Q: What does r²SCAN give for NbFeAl (Amm2)?
A: The energy above hull (E_hull) is 3 meV/atom, the cohesion energy is 5.20 eV atom⁻¹, the Fermi-level density of states is 0.57 per eV per atom, the bare electronic specific heat coefficient γ is 4.02 mJ/(mol K²) and the crystal density is 6.70 g/cm^3.

Task: estimate the r²SCAN result for LaSc2Ag2 (#127).
Answer: energy above hull (E_hull) 88 meV/atom, cohesion energy 3.68 eV atom⁻¹, Fermi-level density of states 0.65 per eV per atom, bare electronic specific heat coefficient γ 7.65 mJ/(mol K²) and crystal density 6.49 g/cm^3

Task: estimate the PBEsol+DMFT result for AgCoP (#216) (using the RhCoP cell parameters).
Answer: electronic specific heat coefficient 8.832 mJ/(mol K²)

Q: What does r²SCAN give for kagome CoSn?
A: The heat capacity per unit mass at 300 K is 0.275 J g⁻¹ K⁻¹ and the Cel is 0.8 J/(mol K).

Q: What does r²SCAN give for Fe3Rh4Zn (#47)?
A: The energy above hull (E_hull) is 17 meV/atom, the cohesion energy is 4.98 eV atom⁻¹, the Fermi-level density of states is 0.30 per eV per atom, the bare electronic specific heat coefficient γ is 5.60 mJ/(mol K²) and the crystal density is 9.99 g/cm^3.

Task: estimate the r²SCAN result for AgIn:Pt (2 Pt_Ag per 10 Ag sites) (remark: it fails the test of stability).
Answer: relative formation volume -4.16 %, enthalpy of formation from the elements -0.112 eV/atom and E(compound) − E(competing phases) 0.10 eV/atom

Task: estimate the PBEsol+DMFT result for Ta5NbSi4 (P4/m).
Answer: electronic specific heat coefficient 15.71 mJ/(mol K²)

Task: estimate the PBEsol+DMFT result for a sheet of RuI3 (R-3) (2 layers).
Answer: electronic specific heat coefficient 14.812 mJ/(mol K²)

Task: estimate the r²SCAN result for CrFe2Pd8 (C2/m).
Answer: energy above hull (E_hull) 6 meV/atom, cohesion energy 4.30 eV atom⁻¹, Fermi-level density of states 0.54 per eV per atom, bare electronic specific heat coefficient γ 14.0 mJ/(mol K²) and crystal density 10.55 g/cm^3

Q: What does r²SCAN give for CrFe3Ir12 (P4/mmm)?
A: The energy above hull (E_hull) is 25 meV/atom, the cohesion energy is 6.56 eV atom⁻¹, the Fermi-level density of states is 0.81 per eV per atom, the bare electronic specific heat coefficient γ is 30.6 mJ/(mol K²), the crystal density is 19.02 g/cm^3 and the SOC-corrected formation energy is -0.128 eV atom⁻¹.

Task: estimate the PBEsol+DMFT result for MgTi5 (#187).
Answer: electronic specific heat coefficient 13.662 mJ/(mol K²)

Q: What does r²SCAN give for AuSn2:Ni,Pb (3 Ni_Au per 8 Au sites, 8 Pb_Sn per 16 Sn sites) (remark: it fails the test of stability)?
A: The relative formation volume is 0.340 %, the enthalpy of formation from the elements is -0.0739 eV/atom and the E(compound) − E(competing phases) is 0.075 eV/atom.